IrRhScSn (I-4m2)
functional: r²SCAN
interband ε2 (0.5 eV): 9.4
interband ε2 (0.75 eV): 10
interband ε2 (1 eV): 16
interband ε2 (1.25 eV): 15
interband ε2 (1.5 eV): 15
interband ε2 (2 eV): 18

Au3Bi6Pt (P2_1/c)
functional: r²SCAN+rVV10
resistivity times mean free path along worst axis: 22.5 ×10⁻¹⁶ Ω m²

TiCuZn2 (P4/mmm)
functional: r²SCAN
mean Bader basin volume (Ti): 12.1 Å³
mean Bader basin volume (Cu): 12.9 Å³
mean Bader basin volume (Zn): 15.3 Å³

SnSi7 (I-42m), at 2 GPa
functional: HSE
calculated smallest direct gap: 1.151 eV

BeO4Zn3 (I-42m), at 7.5 GPa
functional: HSE
lowest optical phonon at the zone centre (negative if imaginary): 149.0 cm⁻¹

BiInTe (Pnma), (001) facet
functional: r²SCAN+rVV10
surface energy: 0.18 J/m²

Ag2Ti3 (I4/mmm)
functional: r²SCAN
spin polarisation of the current, negative for the minority spin: -14 %
lowest plasma frequency of any direction: 1.90 eV
highest plasma frequency of any direction: 2.47 eV
resistivity times mean free path: 22.6 10⁻¹⁶ Ω m²
resistivity times mean free path, along the best axis: 20.0 10⁻¹⁶ Ω m²
resistivity times mean free path, along the worst axis: 30.7 10⁻¹⁶ Ω m²

cubic perovskite Br3CaCs, free carriers (electrons)
functional: r²SCAN+SOC
Seebeck coefficient at 300 K (doping 1e+18 per cm³): -580 μV/K
Seebeck coefficient at 300 K (doping 1e+19 per cm³): -383 μV/K
Seebeck coefficient at 300 K (doping 1e+20 per cm³): -196 μV/K
Seebeck coefficient at 300 K (doping 1e+21 per cm³): -64 μV/K

Co2Ti3Al3 (P4/mmm)
functional: GGA-PBEsol
calculated band gap: 0.00 eV

Al2BeN4Si (I-42m), substitutional Mn impurity at the Al site
functional: r²SCAN with HSE06 band edges
zero phonon line (electron capture at charge +1): 2.51 eV
relaxation energy (electron capture at charge +1): 0.75 eV
mean phonon energy (electron capture at charge +1): 93 meV
lower bound on the Huang Rhys factor (electron capture at charge +1): 8.0
classical barrier to nonradiative capture (electron capture at charge +1): 1.03 eV
emission peak if radiative (electron capture at charge +1): 1.76 eV

As2CsKMg2 (P4mm)
functional: M06-HF
calculated smallest direct gap: 5.528 eV

Fe2Ir (C2/m)
functional: r²SCAN
mean Bader basin volume (Fe): 10.7 Å³
mean Bader basin volume (Ir): 17.6 Å³

Cl8K2Zn3 (C2/m)
functional: r²SCAN+rVV10
formation energy: -1.67 eV per atom

Fe3Pt5 (Ibam)
functional: r²SCAN
states at the Fermi level: 0.52 per eV per atom

Dy2ReB6 (Pbam)
functional: r²SCAN
remark: metallic, and in good metals electrons carry most of the heat
bulk over shear modulus: 1.11
longitudinal sound speed: 6.95 km/s
transverse sound speed: 4.45 km/s
mean sound speed: 4.89 km/s
Debye temperature: 658 K
minimum lattice thermal conductivity: 1.8 W/(m K)

monazite O4PSm
functional: r²SCAN
electrons per atom (filled shells, Sm 5d): 1.1
band centre from the valence band top (filled shells, Sm 5d): -3.30 eV
electrons per atom (filled shells, P 3p): 1.0
band centre from the valence band top (filled shells, P 3p): -4.95 eV
electrons per atom (filled shells, O 2p): 5.0
band centre from the valence band top (filled shells, O 2p): -2.60 eV

Bi3AlS6 (Cmc21)
functional: r²SCAN and r²SCAN+rVV10
remark: signs depend on the cell's orientation
ions' part of the Pockels coefficient (r42): -8.43 pm/V
ions' part of the Pockels coefficient (r23): -5.22 pm/V
ions' part of the Pockels coefficient (r33): 4.39 pm/V
ions' part of the Pockels coefficient (r51): -4.33 pm/V
ions' part of the Pockels coefficient (r13): -3.59 pm/V

LaSc3Te6 (P2_1/m)
functional: r²SCAN shifted to the HSE06 gap+SOC
refractive index at 589 nm (along b): 3.91
refractive index at 589 nm (at 47° from a): 3.92
refractive index at 589 nm (at 28° from c): 4.19

OsOBr2 (Immm)
functional: r²SCAN+rVV10
mean Bader charge (Os): 1.51 e
mean Bader charge (O): -0.94 e
mean Bader charge (Br): -0.28 e

CrF5In (Immm)
functional: HSE
calculated least direct gap: 3.23 eV

C14H12O2 (P-1)
functional: r²SCAN+rVV10
nearest neighbours (C–H): 1.08 Å
nearest neighbours (C–O): 1.21 Å
nearest neighbours (C–C): 1.38 Å

F5RbS (Pnma)
functional: r²SCAN
bulk modulus: 16 GPa

Sn0.625Mn0.375S (Pnma), random alloy
functional: HSE
remark: The cell didn't keep the structure that is given, since its atoms moved up to 1.2 Å from their sites and it was strained by 8%, so its values are those of a distorted form
calculated band gap: 1.42 eV

Cr3GaMg2S8 (R-3m), T/K = 300
functional: r²SCAN
median free path (heat carriers): 130 nm
median speed (heat carriers): 3.4 km/s
median lifetime (heat carriers): 33 ps

AgCu5Pd2 (I4/mmm)
functional: r²SCAN
states at the Fermi level: 0.31 per eV per atom

zinc-blende GaP, B interstitial migration, 1- charge state
functional: r²SCAN
migration barrier (in all three dimensions): 0.90 eV

CaH4O8P2 (P-1)
functional: r²SCAN
elastic constant (C11): 65.7 GPa
elastic constant (C12): 12.9 GPa
elastic constant (C13): 32.6 GPa
elastic constant (C22): 40.7 GPa
elastic constant (C23): 14.6 GPa
elastic constant (C33): 55.3 GPa

AuKS5 (Ibam), substitutional Cl impurity at the S site, 8j site at (0.07, 0.16, 0), most favorable growth conditions for the defect
functional: r²SCAN with HSE06 band edges
formation energy with Fermi level at valence band top (charge +1): 1.25 eV
formation energy with Fermi level at valence band top (charge 0): 2.15 eV
formation energy with Fermi level at valence band top (charge -1): 3.84 eV

PdAs2 (Pa-3), holes
functional: r²SCAN+SOC
remark: The undoped crystal's own electrons and holes change the coefficient by 10 μV/K or more up to 10²¹ per cm³ at 300 K, up to 10²¹ at 600 K and up to 10²¹ at 900 K, and the second set's often at heavier doping and lower temperature too. Those values hang on the overlap, and on giving electrons and holes the same relaxation time. r2SCAN can close a real gap. HSE06 gives these bands no gap
Seebeck coefficient at 300 K (doping 1e+18 per cm³): 12 μV/K
Seebeck coefficient at 300 K (doping 1e+19 per cm³): 12 μV/K
Seebeck coefficient at 300 K (doping 1e+20 per cm³): 15 μV/K
Seebeck coefficient at 300 K (doping 1e+21 per cm³): 30 μV/K

H2I3Pu (P-1)
functional: r²SCAN+rVV10
sizes of spin moments (with spin-orbit coupling, Pu): 4.77 μB
net spin moment (with spin-orbit coupling): 4.87 μB per formula unit

CLaMo2Si2 (P4/mmm), +0.8% [110] uniaxial strain
functional: r²SCAN
lowest optical phonon at the zone centre (negative if imaginary): 121.7 cm⁻¹

Ir2Ni2Ti3 (C2/m)
functional: r²SCAN
shear modulus: 70.3 GPa
Young's modulus: 190 GPa
Poisson ratio: 0.35
density: 11.1 g/cm³
hydrostatic bulk modulus: 210 GPa
universal anisotropy index: 1.1